r²SCANh run on brownmillerite Sr2In2O5 in Ima2 finished: theoretical least direct gap = 2.21 eV, theoretical band gap with spin-orbit coupling = 2.21 eV, density = 5.78 g/cm³, energy above competing phases = 45 meV/atom
hybrid DFT (HSE06) run on C14H7Cl2FN2O3 in P-1 finished: theoretical least direct gap = 3.22 eV, theoretical band gap with spin-orbit coupling = 3.20 eV
r²SCAN+rVV10 run on Fm-3m Pt(111) on Pm-3m HoTl(100), fit 4 finished: work of separation = 5.10 J/m², shortest distance across = 2.59 Å, contact potential = 2.36 eV
DFT (r2SCAN) run on PbMn6Te7 in R3m finished: largest spin moment on one atom = 4.462 μB
r²SCAN+rVV10 run on LaCuBi2 in P4/nmm finished: states at the Fermi level = 0.31 per eV per atom
DFT (r2SCAN) run on Sr2CoGaN in P4/mmm finished: quadrupole coupling size (Co) = 33.0 MHz, highest NQR line (Co) = 7.07 MHz, field gradient Vzz (Ga) = 2.67 ×10²¹ V/m², field gradient's asymmetry (Ga) = 0.00, quadrupole coupling size (Ga) = 11.0 MHz, highest NQR line (Ga) = 5.52 MHz
DFT (r2SCAN) run on NiRuRhIr in R3m finished: theoretical band gap = 0.00 eV
r²SCAN+rVV10 run on FrPbSb in C2/m finished: states at the Fermi level per eV per atom of its element (Pb 6s) = 0.034, states at the Fermi level per eV per atom of its element (Pb 6p) = 0.084, states at the Fermi level per eV per atom of its element (Sb 5s) = 0.005, states at the Fermi level per eV per atom of its element (Sb 5p) = 0.21
DFT (r2SCAN) run on BaV2O6 in Pbam finished: lowest optical phonon at the zone centre (negative if imaginary) = 54.91 cm⁻¹
DFT (r2SCAN) run on Ta4Cr3 in P6/mmm finished: density of states within about 0.2 eV of the Fermi level = 0.700 states/eV per atom
DFT (r2SCAN) run on CsKMo3O10 in P-1 finished: mean electron mass = 17.00 electron masses
r²SCAN shifted to the HSE06 gap run on Rb3Ho2TmO6 in C2/m (remark: 4f levels left out) finished: onset of direct absorption at 1 per μm = 5.31 eV, theoretical onset above band gap = 0.19 eV, onset of direct absorption at 10 per μm = 5.60 eV, direct absorption at 589 nm = 0.00 per μm, efficiency of an ideal solar cell 0.5 μm thick by direct absorption = 0.0 %
DFT (PBEsol) run on YAu2Al in Fm-3m finished: density of states within about 0.2 eV of the Fermi level = 0.417 states/eV per atom, elastic constant C11 = 138.4 GPa, elastic constant C12 = 102.5 GPa, elastic constant C44 = -2.90 GPa
hybrid DFT (HSE06) run on ThPtSn in F-43m, (100) surface, ending in half a plane of Pt over ThSn, from the bulk band edges finished: surface electron affinity = 3.31 eV
DFT (r2SCAN) run on Sc4Ni5Al in P4/mmm finished: wavelength (dip in reflectance) = 480 nm, reflectance (dip in reflectance) = 36 %
r²SCAN with hybrid band edges run on amorphous TaYO4 deposited on GaN (remark: a learned potential made the glass; this method failed a lab check: barrier for electrons) finished: electron barrier = 1.625 eV
DFT (r2SCAN) run on TlSrO2Cl in P21/m finished: electron density of states mass = 0.68 m_e, effective density of conduction states at 300 K = 1.4e+19 per cm³, distance to the next conduction band = 1.42 eV, hole mass = 4.7 m_e, hole density of states mass = 13 m_e, effective density of valence states at 300 K = 1.1e+21 per cm³
rVV10 run on Hf3Te5Se in R3 finished: theoretical band gap = 0.00 eV
DFT (r2SCAN) run on Th2CuAuAl6 in P4mm finished: wavelength (dip in reflectance) = 540 nm, reflectance (dip in reflectance) = 55 %
DFT (r2SCAN) run on In2AlN3 in Cm finished: hole mass (harmonic mean over directions) = 0.370 m_e
r²SCAN+DMFT at 600 K run on VO in P63/mmc, double counting: following, kelvin: 600 finished: magnetic ions' share of the states at the poorer edge of the gap by DMFT, taken as 0 if there is no gap or a wide band sets it = 93 %
DFT (r2SCAN) run on Pt2Ag4Au3 in C2/m finished: states at the Fermi level = 0.33 per eV per atom
DFT (r2SCAN) run on Hf2Zr3Co2 in C2/m finished: elastic constant (C11) = 173 GPa, elastic constant (C12) = 68.7 GPa, elastic constant (C13) = 86.5 GPa, elastic constant (C22) = 181 GPa, elastic constant (C23) = 73.8 GPa, elastic constant (C33) = 183 GPa
r²SCAN+rVV10 run on Tl3PrY2Se6 in C2/m (remark: 4f levels left out) finished: energy above hull = 4 meV/atom, density = 6.63 g/cm³, formation energy with spin-orbit coupling = -1.562 eV/atom
DFT (r2SCAN) run on CmSb3O9 in Cmcm finished: mean electron mass = 0.34 electron masses
r²SCAN+rVV10 shifted to the HSE06 gap run on C5H13NO in P21/c finished: refractive index at 589 nm (along b) = 1.57, refractive index at 589 nm (at 41° from a) = 1.57, refractive index at 589 nm (at 31° from c) = 1.59
r²SCAN+rVV10 run on NiBBi in C2/m finished: net moment = 0.00 μB per atom
DFT (r2SCAN) run on NbRhSn half-Heusler finished: largest Pockels coefficient = 2.81 pm/V, largest n3r = 283 pm/V, largest n3r over the permittivity along the field = 9.00 pm/V, refractive index = 4.656
HSE06 + spin-orbit coupling run on NaSr3NbO6 in R-3c, holes finished: Seebeck coefficient at 600 K (doping 1e+18 per cm³) = 808 μV/K, Seebeck coefficient at 600 K (doping 1e+19 per cm³) = 610 μV/K, Seebeck coefficient at 600 K (doping 1e+20 per cm³) = 412 μV/K, Seebeck coefficient at 600 K (doping 1e+21 per cm³) = 217 μV/K
r²SCAN shifted to the HSE06 gap run on Ba2OsO5(OH) in Cm finished: refractive index at 589 nm (at 28° from a) = 2.16, refractive index at 589 nm (along b) = 2.27, refractive index at 589 nm (at 15° from c) = 2.37
DFT (PBEsol) run on Sr2Ag2AsPO8 in Amm2, uniaxial strain ∥ [010]: -1% finished: lowest optical phonon at the zone centre (negative if imaginary) = 35.57 cm⁻¹, mean electronic relative permittivity = 3.684, long-wavelength refractive index (mean over directions) = 1.919
DFT (r2SCAN) run on IrRh2Ni5 in I4/mmm, neutral point defect Rh_Ir, supercell of 32 atoms finished: density of states within about 0.4 eV of the Fermi level = 1.170 states/eV per atom, spin polarisation near the Fermi level = -45.34 %, net spin moment of the cell = 26.09 μB, largest spin moment on one atom = 0.991 μB